Computed values

CoPt9Sn2 intermetallic in P4/mmm, #123 by DFT-PBEsol (remark: not the ground state) => density of states N(E) averaged over approximately EF ± 0.4 eV 0.827 states/eV per atom, spin polarization P close to the Fermi level -33.73 %, largest on-site spin moment 2.248 Bohr magnetons
α-quartz SiO2 in P3221, #154, (S(O)–S(O)) defect complex by hybrid DFT (HSE06) => binding energy (S(O)[+] + S(O)[+] ⇌ (S(O)–S(O))[2+], positive = bound) 0.79 eV, binding energy (S(O)[0] + S(O)[+] ⇌ (S(O)–S(O))[+], positive = bound) 0.76 eV, binding energy (S(O)[0] + S(O)[0] ⇌ (S(O)–S(O))[0], positive = bound) 0.05 eV
Au3O2(CO3)2 in P21/c, #14 by r²SCAN shifted to the HSE06 gap => refractive index at 589 nm for light polarized at 41° to a 0.78, nb(589 nm) 1.55, n(589 nm) at 40° from c 2.12
beta-Ga2Se3, p-type carriers by r²SCAN+SOC => thermoelectric power (TEP) at 900 K with doping of 1e+18 per cubic centimetre 696 uV/K, thermoelectric power (TEP) at 900 K with doping of 1e+19 per cubic centimetre 498 uV/K, thermoelectric power (TEP) at 900 K with doping of 1e+20 per cubic centimetre 304 uV/K, thermoelectric power (TEP) at 900 K with doping of 1e+21 per cubic centimetre 130 uV/K
stannite Cu2CoSiS4 by DFT (r2SCAN) => modulus of the cobalt nuclear quadrupole coupling e²Qq/h 50.4 MHz, highest zero-field quadrupole resonance frequency of the Co nuclei 10.8 MHz, electric field gradient Vzz at Si 0.25 ×10²¹ V/m², Si quadrupolar asymmetry parameter ηQ 0.04, electric field gradient Vzz at S 9.93 ×10²¹ V/m², S quadrupolar asymmetry parameter ηQ 0.28
potassium bismuth neptunium oxide (K4BiNp3O12) in C2/m, #12 by DFT (r2SCAN) => splitting between the top valence band and the next same-spin band 0.39 eV
kesterite Ag2ZnSnTe4 by HSE06+SOC => σaa/τ at zero doping and T = 600 K 0.0030 ×10¹⁸ per Ω m s, σaa/τ at zero doping and T = 900 K 0.058 ×10¹⁸ per Ω m s, conductivity-to-relaxation-time ratio (undoped, c direction, 600 K) 0.0030 ×10¹⁸ per Ω m s, conductivity-to-relaxation-time ratio (undoped, c direction, 900 K) 0.053 ×10¹⁸ per Ω m s
anti-Ruddlesden-Popper Ca4Sb2O in I4/mmm, #139, conduction-band electrons by HSE06+SOC => thermoelectric power (TEP) at 900 K with doping of 1e+18 per cubic centimetre -495 uV/K, thermoelectric power (TEP) at 900 K with doping of 1e+19 per cubic centimetre -301 uV/K, thermoelectric power (TEP) at 900 K with doping of 1e+20 per cubic centimetre -138 uV/K
francium manganese bromide (Fr2MnBr4) in P21/m, #11 by r²SCAN+U+rVV10 => E_hull 29 meV atom⁻¹, density ρ 4.94 g/cm^3, formation energy per atom including spin-orbit coupling -1.696 eV atom⁻¹
Ta5F19 in P3, no spin by r²SCAN+U+rVV10 => heat of formation -3.2 eV atom⁻¹
Sc8PtZn2 in C2/m by DFT (r2SCAN) => 3d orbital population per Sc atom (occupied states) 1.9, band center ε_3d − EF of occupied Sc states -1.47 eV, 5d orbital population per Pt atom (occupied states) 8.9, band center ε_5d − EF of occupied Pt states -4.22 eV, 3d orbital population per Zn atom (occupied states) 9.9, band center ε_3d − EF of occupied Zn states -7.41 eV
TiPt12Ga3 intermetallic in P4/mmm, #123 by DFT (r2SCAN) => R at λ = 450 nm 64 %, R at λ = 550 nm 64 %, R at λ = 633 nm 60 %, R at λ = 650 nm 60 %